Crystal  Symmetry  Theory  Maximum first-shell bond length around aluminum [Å]
ordered Ga0.75Al0.25N  No. 38  DFT-r2SCAN  1.905